Computed values

| Compound | Symmetry | Theory | Result |
|---|---|---|---|
| CaCuAs | #62 | r²SCAN | total spin moment per formula unit 0.00 μB |
| PbLu2O4 | #63 | r²SCAN | net moment per formula unit 0.00 μB |